Simulation summary

compound; space group; functional; result
ReV2WZr2; C2/m; PBE; "unit cell volume 208.9 Å³; number of formula units Z 2"
BeO; F-43m; PBE; "cell volume (Z = 4) 56.12 Å³; volume per atom 7.015 Å³"
Ag3Cs2F12Na; R-3; r2SCAN; "unit cell volume (hexagonal axes) 945.5 Å³; number of formula units Z 3"
BaCu2; I41/amd; r2SCAN; cell volume (Z = 4) 293.0 Å³
F6LiTa; P42/mcm; PET-MAD-S 1.6 (machine-learned potential); "unit cell volume 192.3 Å³; number of formula units Z 2"
BaMgO2; P4/nmm; r2SCAN; "conventional cell volume 120.8 Å³; number of atoms in the cell 8"
Ca3Ag3PBi2; P-6; r2SCAN+D3(BJ); "unit cell volume 211.8 Å³; number of atoms in the cell 9; volume per atom 23.53 Å³"
Hg2SSe4Zn3; R3m; r2SCAN; "unit-cell volume (hexagonal axes) 740.0 Å³; number of formula units Z 3"
HfO8Zr3; P2/m; r2SCAN; "unit-cell volume 153.5 Å³; number of formula units Z 1"
wurtz-stannite Ag2CdGeS4; -; r2SCAN; "conventional cell volume (Z = 2) 367.7 Å³; volume per atom 22.98 Å³"
BeCdSSe; P3m1; r2SCAN; "volume of the conventional unit cell 253.7 Å³; number of atoms in the cell 12; volume per atom 21.15 Å³"
Cs2CuNaO28Ta8Y4; C2; HSE06; volume of the conventional unit cell (88 atoms) 1290 Å³